Crystal  Space group  Method  Result
CsAu  Cmcm  r2SCAN+rVV10  unit cell volume (Z = 4) 305.4 Å³
Pt-Cu-Al compound PtCu2Al4  C2/m  PET-OMat-S (machine-learned potential)  unit cell volume 201.5 Å³; number of formula units Z 2